According to r²SCAN, Hf4CoGa3 [#25] has a volume dependence of the magnetic moment, ∂ln m/∂ln V of 3.00 and a K of 131 GPa.
At the rVV10 level, C4H20B4Cl2N2O6 [#2] (external pressure of 3 GPa) shows an atomic volume of 8.1 Å³/atom.
According to GAM, Ga substituting for Hg (site 2 of 2) in CdHg4Te5 [Cm] (1 in 12) (remark: doubtful: it includes the strain energy of another functional's geometry) has an energy of substitution of -0.31 eV.
At the rVV10 level, GeAsSe [#52] shows a lowest q = 0 optical phonon frequency ν_opt (minus sign if imaginary) of 25.02 cm-1.